Simulation summary

Q: What does DFT-r2SCAN give for Ti2VC3 (Immm)?
A: The unit-cell volume is 116.2 Å³, the number of formula units Z is 2 and the volume per atom is 9.680 Å³.

Q: What does DFT-r2SCAN give for V4C3N (Pm-3m)?
A: The unit-cell volume is 70.98 Å³ and the number of atoms in the cell is 8.

Q: What does DFT-r2SCAN give for Ba2In3Ga4Sn (P-4m2)?
A: The unit-cell volume is 265.7 Å³, the number of atoms in the cell is 10 and the volume per atom is 26.57 Å³.

Task: estimate the r²SCAN-L result for β1-NiZn (P4/mmm).
Answer: unit-cell volume 23.56 Å³, number of formula units Z 1 and volume per atom 11.78 Å³

Task: estimate the MS-PBEl result for Cd3HgSe4 (Pm-3m).
Answer: unit-cell volume 187.4 Å³ and number of formula units Z 1

Q: What does DFT-PBEsol give for rhenium diboride (ReB2) (R-3m)?
A: The unit-cell volume (hexagonal axes) is 158.5 Å³ and the number of formula units Z is 6.

Task: estimate the DFT-PBEsol result for BaPbTi2O6 (I4mm).
Answer: unit-cell volume (20 atoms) 252.1 Å³ and volume per atom 12.60 Å³

Q: What does DFT-HSE06 give for CoNi2Ge3 (P4/mmm)?
A: The unit-cell volume is 75.04 Å³ and the number of formula units Z is 1.

Task: estimate the DFT-PBEsol result for Eu2CuAu3Si4 (C222).
Answer: unit-cell volume (20 atoms) 358.5 Å³ and volume per atom 17.92 Å³

Task: estimate the SCAN result for rock-salt AgBr (Fm-3m).
Answer: unit-cell volume 191.2 Å³ and number of formula units Z 4

Q: What does DFT-PBEsol give for Zr4PtIn2Ga (I4mm)?
A: The unit-cell volume is 627.0 Å³, the number of formula units Z is 4 and the volume per atom is 19.59 Å³.

Task: estimate the CHGNet 0.3.0 (machine-learned potential) result for scheelite-type sodium perrhenate.
Answer: unit-cell volume (Z = 4) 357.3 Å³ and volume per atom 14.89 Å³